Calculated properties

* beta-LiGaO2: PBE cell volume V 178.7 Å³, number of atoms in the cell 16